Simulation summary

Formula  Space group  Theory  Remark  Result
YbCd2Sb2  P-3m1, trigonal  r²SCAN+SOC  The undoped crystal's own electrons and holes change the coefficient by 10 μV/K or more up to 10²¹ per cm³ at 300 K, up to 10²¹ at 600 K and up to 10²¹ at 900 K, and the second set's often at heavier doping and lower temperature too. Those values, of which some even have their sign reversed, hang on the overlap, and on giving electrons and holes the same relaxation time. r2SCAN can close a real gap  undoped Seebeck coefficient with scattering by density of states (300 K) -98 μV/K; undoped Seebeck coefficient with scattering by density of states (600 K) -66 μV/K; undoped Seebeck coefficient with scattering by density of states (900 K) -54 μV/K
RbCu3S2  C2/m, monoclinic  r²SCAN+SOC  The undoped crystal's own electrons and holes change the coefficient by 10 μV/K or more up to 10¹⁹ per cm³ at 900 K, and the second set's often at heavier doping and lower temperature too. Those values hang on the gap, and on giving electrons and holes the same relaxation time. r2SCAN usually makes a gap too narrow. HSE06 gives these bands a gap of 1.54 eV  undoped Seebeck coefficient with scattering by density of states (600 K) -642 μV/K; undoped Seebeck coefficient with scattering by density of states (900 K) -428 μV/K
CaCu2O2  I4_1/amd, tetragonal  r²SCAN+SOC  -  undoped Seebeck coefficient with scattering by density of states (900 K) -888 μV/K
CaCuP  P6_3/mmc, hexagonal  r²SCAN+SOC  The undoped crystal's own electrons and holes change the coefficient by 10 μV/K or more up to 10¹⁹ per cm³ at 300 K, up to 10²⁰ at 600 K and up to 10²⁰ at 900 K, and the second set's often at heavier doping and lower temperature too. Those values hang on the overlap, and on giving electrons and holes the same relaxation time. r2SCAN can close a real gap. HSE06 gives these bands a gap of 0.40 eV  undoped Seebeck coefficient with scattering by density of states (300 K) 84 μV/K; undoped Seebeck coefficient with scattering by density of states (600 K) 79 μV/K; undoped Seebeck coefficient with scattering by density of states (900 K) 74 μV/K
Y3AgO6  P-1, triclinic  r²SCAN+SOC  The undoped crystal's own electrons and holes change the coefficient by 10 μV/K or more up to 10¹⁸ per cm³ at 900 K, and the second set's often at heavier doping and lower temperature too. Those values hang on the gap, and on giving electrons and holes the same relaxation time. r2SCAN usually makes a gap too narrow. HSE06 gives these bands a gap of 2.47 eV  undoped Seebeck coefficient with scattering by density of states (900 K) -454 μV/K
HfPtGe  Pnma, orthorhombic  HSE06+SOC  -  undoped Seebeck coefficient with scattering by density of states (300 K) -18 μV/K; undoped Seebeck coefficient with scattering by density of states (600 K) -28 μV/K; undoped Seebeck coefficient with scattering by density of states (900 K) -36 μV/K
Ag2MgSiTe4  I-42m, tetragonal  r²SCAN+SOC  The undoped crystal's own electrons and holes change the coefficient by 10 μV/K or more up to 10¹⁸ per cm³ at 900 K, and the second set's often at heavier doping and lower temperature too. Those values hang on the gap, and on giving electrons and holes the same relaxation time. r2SCAN usually makes a gap too narrow. HSE06 gives these bands a gap of 1.22 eV  undoped Seebeck coefficient with scattering by density of states (600 K) -581 μV/K; undoped Seebeck coefficient with scattering by density of states (900 K) -353 μV/K
CaGa2As2  P6_3/mmc, hexagonal  HSE06+SOC  -  undoped Seebeck coefficient with scattering by density of states (600 K) 334 μV/K; undoped Seebeck coefficient with scattering by density of states (900 K) 241 μV/K
WMo2Te2Se4  P3m1, trigonal  HSE06+SOC  -  undoped Seebeck coefficient with scattering by density of states (600 K) -547 μV/K; undoped Seebeck coefficient with scattering by density of states (900 K) -353 μV/K
Ba3SrN2F2  Cm  r²SCAN+SOC  The undoped crystal's own electrons and holes change the coefficient by 10 μV/K or more up to 10¹⁸ per cm³ at 900 K, and the second set's often at heavier doping and lower temperature too. Those values hang on the gap, and on giving electrons and holes the same relaxation time. r2SCAN usually makes a gap too narrow. HSE06 gives these bands a gap of 2.14 eV; The holes are so heavy that they may hop rather than move in bands, which the calculation assumes  undoped Seebeck coefficient with scattering by density of states (900 K) -812 μV/K
Na5GaGe2  P2_1/m, monoclinic  r²SCAN+SOC  The undoped crystal's own electrons and holes change the coefficient by 10 μV/K or more up to 10¹⁹ per cm³ at 600 K and up to 10²⁰ at 900 K, and the second set's often at heavier doping and lower temperature too. Those values, of which some even have their sign reversed, hang on the gap, and on giving electrons and holes the same relaxation time. r2SCAN usually makes a gap too narrow. HSE06 gives these bands a gap of 0.38 eV  undoped Seebeck coefficient with scattering by density of states (300 K) -675 μV/K; undoped Seebeck coefficient with scattering by density of states (600 K) -326 μV/K; undoped Seebeck coefficient with scattering by density of states (900 K) -218 μV/K
BiAuSeS  R3m, rhombohedral  r²SCAN+SOC  The undoped crystal's own electrons and holes change the coefficient by 10 μV/K or more up to 10¹⁹ per cm³ at 600 K and up to 10²⁰ at 900 K, and the second set's often at heavier doping and lower temperature too. Those values, of which some even have their sign reversed, hang on the gap, and on giving electrons and holes the same relaxation time. r2SCAN usually makes a gap too narrow. HSE06 gives these bands a gap of 0.71 eV  undoped Seebeck coefficient with scattering by density of states (300 K) -632 μV/K; undoped Seebeck coefficient with scattering by density of states (600 K) -307 μV/K; undoped Seebeck coefficient with scattering by density of states (900 K) -202 μV/K
Hg3BeSe4  I-42m, tetragonal  r²SCAN+SOC  The undoped crystal's own electrons and holes change the coefficient by 10 μV/K or more up to 10¹⁹ per cm³ at 600 K and up to 10¹⁹ at 900 K, and the second set's often at heavier doping and lower temperature too. Those values, of which some even have their sign reversed, hang on the gap, and on giving electrons and holes the same relaxation time. r2SCAN usually makes a gap too narrow. HSE06 gives these bands a gap of 0.71 eV  undoped Seebeck coefficient with scattering by density of states (300 K) -378 μV/K; undoped Seebeck coefficient with scattering by density of states (600 K) -173 μV/K; undoped Seebeck coefficient with scattering by density of states (900 K) -113 μV/K
AgGaTe2  P-4m2  r²SCAN+SOC  The undoped crystal's own electrons and holes change the coefficient by 10 μV/K or more up to 10¹⁹ per cm³ at 300 K, up to 10¹⁹ at 600 K and up to 10²⁰ at 900 K, and the second set's often at heavier doping and lower temperature too. Those values, of which some even have their sign reversed, hang on the gap, and on giving electrons and holes the same relaxation time. r2SCAN usually makes a gap too narrow. HSE06 gives these bands a gap of 0.31 eV  undoped Seebeck coefficient with scattering by density of states (300 K) -75 μV/K; undoped Seebeck coefficient with scattering by density of states (600 K) -53 μV/K; undoped Seebeck coefficient with scattering by density of states (900 K) -59 μV/K
SrCaMgSbP  Cmc2_1, orthorhombic  HSE06+SOC  -  undoped Seebeck coefficient with scattering by density of states (900 K) -607 μV/K